Computed values

| crystal | space group | functional | result |
|---|---|---|---|
| Sc4AgZn2Al | C2 | PET-MAD-S 1.6 (machine-learned potential) | cell volume 921.3 Å³; number of formula units Z 6 |
| CsAg3S2 | C2/m | DFT-PBE | cell volume 603.8 Å³; number of atoms in the cell 24; volume per atom 25.16 Å³ |
| BaGe5 | Imma | DFT-r2SCAN | cell volume 571.7 Å³; number of atoms in the cell 24 |
| TaMn4Zn | F-43m | DFT-r2SCAN | cell volume (Z = 4) 319.9 Å³ |
| Ti3S4Te2 | C2/m | rVV10 | cell volume (Z = 2) 425.1 Å³ |
| Sr2Re6S11 | R-3c | DFT-r2SCAN | cell volume (hexagonal axes, 114 atoms) 2287 Å³; volume per atom 20.06 Å³ |
| W7Mo | P-4m2 | DFT-PBE | cell volume (8 atoms) 130.4 Å³; volume per atom 16.29 Å³ |
| Be2Zn3CdSeS3Te2 | P1 | PET-MAD-S 1.6+D3(BJ) (machine-learned potential) | cell volume 256.0 Å³; number of formula units Z 1; volume per atom 21.34 Å³ |
| InSeF | C2/m | DFT (LDA) | cell volume 245.6 Å³; number of formula units Z 4; volume per atom 20.46 Å³ |
| Na2Sn3ON2 | Cm | r2SCAN+rVV10 | cell volume 310.4 Å³; number of formula units Z 2 |
| Ni3Pb | Pm-3m | PET-OMat-S (machine-learned potential) | cell volume (Z = 1) 54.95 Å³ |
| Sc2Ni4AlSi3 | P-4m2 | DFT-r2SCAN | cell volume 139.2 Å³; number of atoms in the cell 10 |